Simulation summary

According to r²SCAN, the (3 1 0) surface of Zn₂Zr₃O in P4₁32, #213 has an E_surf of 1.67 J m⁻².
At the HSE level, the (010) surface of Pd4Ni2Ge2Si in Amm2 (16.3 Å film) (remark: doubtful: it includes the strain energy of another functional's geometry) shows an E_surf of 1.67 J m⁻².